DFT results

[r2SCAN+D4] silver sulfocyanide (AgSCN) in C2/m: unit cell volume = 313.1 Å³, number of atoms in the cell = 16
[r2SCAN+rVV10] NbMoS₄ in Cm: unit cell volume (12 atoms) = 224.0 Å³, volume per atom = 18.66 Å³
[r²SCAN] LiRhBi in F-43m: volume of the conventional unit cell = 240.8 Å³, number of atoms in the cell = 12
[GGA-PBEsol] Rh₂ZnIn₅ in P4₂/m: volume of the conventional unit cell (16 atoms) = 336.7 Å³, volume per atom = 21.04 Å³
[r²SCAN] RbCaI₃ in Cmcm: unit cell volume = 849.6 Å³, number of atoms in the cell = 20
[r2SCAN+rVV10] RbKZn₂Br₆ in C2/c: cell volume = 1419 Å³, number of formula units Z = 4
[PET-OMat-S+D3(BJ) (machine-learned potential)] SnPtS₄ in P-3m1: volume of the unit cell (6 atoms) = 118.9 Å³, volume per atom = 19.81 Å³
[LAK] SrMgCr₂O₈ in I-4m2: unit cell volume = 329.4 Å³, number of atoms in the cell = 24
[r²SCAN] TiV4Al2C3 in R-3m: unit cell volume (hexagonal axes, Z = 3) = 346.2 Å³
[r²SCAN] Hf₂CoRhBi₂ in Pm: cell volume = 493.2 Å³, number of formula units Z = 4
[GGA-PBEsol] Na₂V₃Cl₈ in R-3m (remark: not the ground state): volume of the conventional unit cell (hexagonal axes, Z = 3) = 861.9 Å³
[PET-OMat-S (machine-learned potential)] Ni₂AlAs in Pmc2₁: unit cell volume = 107.9 Å³, number of atoms in the cell = 8
[r2SCAN+rVV10] SnGeTe₂ in Pm: volume of the unit cell = 133.1 Å³, number of formula units Z = 1, volume per atom = 33.29 Å³
[GGA-PBE] Co₂PdSi₆ in P-3m1: volume of the conventional unit cell = 125.4 Å³, number of atoms in the cell = 9
[vdW-DF-cx] ZrGeSb in P4/nmm: conventional cell volume = 124.4 Å³, number of atoms in the cell = 6
[r²SCAN] Sc3CuO in Cmcm: unit-cell volume = 323.3 Å³, number of formula units Z = 4
[r2SCAN+U] CsFe(SeO₄)₂ in P-3m1: unit cell volume (12 atoms) = 217.0 Å³, volume per atom = 18.08 Å³
[GGA-PBEsol] Hf3MnRu2 in P4/mmm: conventional cell volume (6 atoms) = 95.93 Å³
[GGA-PBE] cobalt monotelluride (CoTe) in P6₃/mmc: unit cell volume (4 atoms) = 71.31 Å³
[DFT-LDA] Zn₄SSe₂Te in R3m: unit cell volume (hexagonal axes) = 527.1 Å³, number of formula units Z = 3
[MACE-MPA-0 (machine-learned potential)] Tl₂TaSI₅ in I4mm (remark: doubtful: it relaxed to a cell whose proportions differ from the given one's by over 8%): volume of the conventional unit cell = 849.2 Å³, number of formula units Z = 2
[HSE06+D3] AgBiSeBr₂ in Cmcm: cell volume V (20 atoms) = 523.2 Å³, volume per atom = 26.16 Å³
[PET-OMat-S (machine-learned potential)] Cs₂SnBrCl₅ in I4mm: cell volume = 639.9 Å³, number of formula units Z = 2
[DFT-LDA] Ca₃InO in Pm-3m: cell volume (Z = 1) = 106.6 Å³
[r²SCAN] TiAl5 in P4/nmm: conventional cell volume (Z = 2) = 189.5 Å³, volume per atom = 15.79 Å³
[rev-vdW-DF2] Tl₂ZrBr₆ in P4/mnc: volume of the conventional unit cell = 576.4 Å³, number of atoms in the cell = 18, volume per atom = 32.02 Å³
[PET-MAD-S 1.6 (machine-learned potential)] HfTa in R-3m: conventional cell volume (hexagonal axes, Z = 3) = 122.0 Å³
[r²SCAN] Ta₂W in Cmcm: volume of the unit cell = 206.6 Å³, number of atoms in the cell = 12
[rigid-ion Morse (force field)] rutile GeO2 in P42/mnm: unit cell volume = 56.42 Å³, number of formula units Z = 2, volume per atom = 9.403 Å³
[r2SCAN+U+rVV10] RbTiCl₃ in C2/c: cell volume V = 524.8 Å³, number of atoms in the cell = 20
[DFT-LDA] Pb₂GeSn in Pmm2: unit cell volume (8 atoms) = 257.3 Å³, volume per atom = 32.16 Å³
[GGA-PBE] TaNbV2N4 in Pm: unit cell volume = 157.9 Å³, number of formula units Z = 2, volume per atom = 9.868 Å³